With PET-MAD-S 1.6 (machine-learned potential), we obtain for TaGeSi (P3₂12) a volume of the unit cell of 135.4 Å³ and a number of atoms in the cell of 9.